Calculated properties

compound & symmetry & system & functional & result \\
\hline
orthorhombic intermetallic VPdAu & Pmmm, no. 47 & +2% uniaxial strain along [001], other dimensions held & r²SCAN & density of states within about 0.2 eV of the Fermi level 0.723 states/eV per atom; energy relative to the unstrained cell 5.321 meV/atom; uniaxial stress, positive in tension 5.600 GPa \\
triclinic intermetallic Fe$_5$Pt$_4$Ni$_4$ & P-1, no. 2 & Co-for-Fe substitution (next to 4 Fe, 3 Ni and 5 Pt), 1 in 10 & r²SCAN & substitution energy 0.2 eV \\
monoclinic LuScIn$_4$S$_8$ (lutetium scandium indium sulfide) & C2/m, no. 12 & -3% biaxial strain in the (010) plane & PET-OMAD-S (machine-learned potential) & energy relative to the unstrained cell 8.603 meV/atom; mean in-plane stress, positive in tension -1.731 GPa \\
orthorhombic Cu$_2$GeTeSe$_2$ & Imm2, no. 44 & - & r²SCAN & permittivity at 633 nm (ε1) 8.4; permittivity at 633 nm (ε2) 6.0 \\